Calculations on V4N2PAs (P-6m2) with MACE-MPA-0 (machine-learned potential) yield a unit-cell volume (8 atoms) of 88.29 Å³.
With r2SCAN, we obtain for CsCuSe4 (P2_1) a cell volume V (12 atoms) of 449.3 Å³.
Calculations on KFeCr2O7(O2) (P2_1/m) with r²SCAN+U yield a volume of the unit cell of 391.3 Å³ and a number of atoms in the cell of 26.
With r2SCAN, we obtain for SrYLiSe3 (Cmcm) a conventional cell volume (Z = 4) of 603.4 Å³.
With SevenNet-l3i5+D3(BJ) (machine-learned potential), we obtain for Ca3GeO5 (P-43m) a unit-cell volume (Z = 1) of 129.2 Å³.
With SevenNet-l3i5 (machine-learned potential), we obtain for W6FeNi (Pm-3) a unit cell volume of 121.1 Å³ and a number of atoms in the cell of 8.
With PBEsol, we obtain for NaIrSSe (R3m) a unit cell volume (hexagonal axes, 12 atoms) of 230.2 Å³.
With r2SCAN, we obtain for Tb5AsS5 (C2/m) a volume of the conventional unit cell of 525.8 Å³ and a number of atoms in the cell of 22.
With r²SCAN+rVV10, we obtain for indium oxyfluoride (R-3m) a unit cell volume (hexagonal axes, Z = 6) of 232.0 Å³.
With PET-OMat-S (machine-learned potential), we obtain for HfSiC2 (P6_3mc) a volume of the conventional unit cell of 106.9 Å³ and a number of atoms in the cell of 8.
Calculations on KNaTeCl6 (P312) with r²SCAN+D3(BJ)-ATM yield a unit cell volume (Z = 1) of 272.4 Å³.
Calculations on ThAsSe (I4/mmm) with r²SCAN+rVV10 yield a unit cell volume of 288.8 Å³ and a number of formula units Z of 4.
Calculations on MnBe3Se4 (P-43m) with r2SCAN (remark: not the ground state) yield a conventional cell volume (Z = 1) of 153.6 Å³.
With HSE06, we obtain for AuAgIn4 (P4/mmm) a cell volume of 144.4 Å³ and a number of atoms in the cell of 6.
With PBE+D3, we obtain for SnCO4 (P2_1) a cell volume V of 140.4 Å³ and a number of formula units Z of 2.
With r²SCAN+rVV10, we obtain for ordered Nb0.5Ta0.5Mo2 (Cmmm) a unit-cell volume of 194.6 Å³ and a number of atoms in the cell of 12.
With r2SCAN, we obtain for Al4PAs3 (Amm2) a unit-cell volume of 355.9 Å³ and a number of formula units Z of 2.
With PET-OMAD-S (machine-learned potential), we obtain for Zr3Pd4Bi4 (I-42m) a unit cell volume (22 atoms) of 523.4 Å³ and a volume per atom of 23.79 Å³.
With PBEsol, we obtain for TaO4 (P4/mcc) a volume of the conventional unit cell of 105.1 Å³ and a number of formula units Z of 2.
With PBE, we obtain for SrAuGe (P-6m2) a unit cell volume of 76.29 Å³, a number of formula units Z of 1 and a volume per atom of 25.43 Å³.
With r2SCAN, we obtain for Ba5Ru2O9(O2) (C2/c) a unit-cell volume (Z = 4) of 1116 Å³.
With PBEsol, we obtain for YCoF5 (C2/c) a volume of the conventional unit cell (28 atoms) of 401.9 Å³.
With PBE, we obtain for TiNbGe2Si2 (C2) a unit-cell volume (12 atoms) of 184.3 Å³.
Calculations on CaSnTe2 (P4/mmm) with OFR2 yield a volume of the conventional unit cell of 125.6 Å³ and a number of atoms in the cell of 4.